Q: What does GGA-PBE give for Nb<sub>4</sub>TiCN<sub>4</sub> in R3m?
A: The volume of the unit cell (hexagonal axes, Z = 3) is 320.6 Å³.

Task: estimate the optB88-vdW result for YAlO<sub>3</sub> in Pnma.
Answer: volume of the unit cell (Z = 4) 206.6 Å³ and volume per atom 10.33 Å³

Q: What does r2SCAN+rVV10 give for Cs2RbBi2Ta3O12 in Cm?
A: The volume of the unit cell is 771.6 Å³ and the number of atoms in the cell is 40.

Task: estimate the r²SCAN result for LuZr3In2 in P-3m1.
Answer: volume of the unit cell 139.0 Å³ and number of formula units Z 1